Calculated properties

Within DFT-r2SCAN, tetragonal Cu₂AgSiSe₄ (I4̄2m, tetragonal) is found to have a number of 4d electrons per silver atom in filled states of 9.8, a silver 4d band centre (filled states only, Fermi level at zero) of -3.65 eV, a number of 3d electrons per copper atom in filled states of 9.7, a copper 3d band centre (filled states only, Fermi level at zero) of -2.00 eV, a number of 3p electrons per silicon atom in filled states of 2.3 and a number of 4p electrons per selenium atom in filled states of 4.7.

Within DFT-r2SCAN, the (0001) surface of IrF3 (R-3c) (ending in half a plane of Ir over 3 F, from the bulk band edges) is found to have a surface ionization potential of 7.2 eV.

Within DFT-r2SCAN, trigonal InCu₂GdO₄ (P3̄m1, trigonal) is found to have a hole eff. mass (ab plane) of 2.4 m₀ and a c-axis hole mass mh,c of 20 m₀.

A N-for-O substitution in columbite-type magnesium metavanadate (site 8d at 0.25 0.36 0.4, in the growth that favours it most) was studied in r²SCAN with HSE06 band edges (remark: further charges may be stable), where its formation energy (charge +3, Fermi level at VBM) equals -0.40 eV, its formation energy (charge +2, Fermi level at VBM) equals 0.77 eV, its formation energy (charge +1, Fermi level at VBM) equals 2.23 eV, its formation energy (charge 0, Fermi level at VBM) equals 4.20 eV and its formation energy (charge -1, Fermi level at VBM) equals 6.00 eV.

Within DFT-HSE06, orthorhombic SnAs₂Se₄ (Cmcm, orthorhombic) is found to have a calculated electronic band gap of 0.3 eV.

Within r²SCAN + spin-orbit coupling, electrons in K3NaP2O6F2 (P-3m1) is found to have a highest power factor normalised by the relaxation time at 300 K of 3.1 ×10¹⁰ W/(m K² s), a highest power factor normalised by the relaxation time at 600 K of 8.5 ×10¹⁰ W/(m K² s) and a highest power factor normalised by the relaxation time at 900 K of 16 ×10¹⁰ W/(m K² s).

Within DFT-r2SCAN, tetragonal Rh₂NiFe (P4/mmm, tetragonal) is found to have a width of the hyperbolic frequency range of 0.00 eV and an average interband contribution to Im(ε) in the 800–2500 nm range of 45.

monoclinic Bi₂AuPdBa (P2₁/m, monoclinic) was studied in r²SCAN+rVV10, where its reflectivity at 450 nm equals 46 %, its reflectivity at 550 nm equals 45 %, its reflectivity at 633 nm equals 48 % and its reflectivity at 650 nm equals 48 %.

monoclinic Ag₅Mg₂ (C2/c, monoclinic) was studied in DFT-r2SCAN, where its density of states at the Fermi level equals 0.27 per eV per atom.

tetragonal NbTi₄C₄ (I4/m, tetragonal) was studied in DFT-r2SCAN, where its E_f equals -0.9 eV/atom.

Within r²SCAN+U+rVV10, orthorhombic CuTmO₃ (Pnma, orthorhombic) is found to have a G-modulus of 92 GPa and a modulus of elasticity of 240 GPa.

Ru3Ir2Ni2 (R-3m) (+2% biaxial strain in the (10-10) plane, other dimensions held) was studied in MACE-MPA-0 (machine-learned potential), where its strain energy per atom equals 19.81 meV/atom and its ⟨σ∥⟩ (tension positive) equals 11.20 GPa.